Q: What does r2SCAN give for tetragonal intermetallic Mg$_5$Rh$_2$Ir (I4/mmm)?
A: The distance to the convex hull is 59 meV per atom, the energy of cohesion is 3.68 eV per atom, the N(E$_F$) is 0.34 per eV per atom, the bare linear specific-heat coefficient γ$_b$ is 6.40 mJ/(mol K²), the theoretical density is 6.89 g/cm³ and the ΔH$_f$ (incl. SOC) is -0.354 eV per atom.